{"formula": "tetragonal LaFeSn3 (100) surface", "sg": "I4mm", "case": "7.0 Å film", "xc": "HSE06", "D(E) averaged from about 0.2 eV below to about 0.2 eV above EF [states/eV per atom]": 0.317, "spin polarization around the Fermi energy [%]": -30.72, "maximum atom-resolved spin moment [μ_B]": 2.953}
{"formula": "tetragonal Sc3ZnGa2", "sg": "P4/mmm", "xc": "r2SCAN", "D(E) averaged from about 0.2 eV below to about 0.2 eV above EF [states/eV per atom]": 0.489}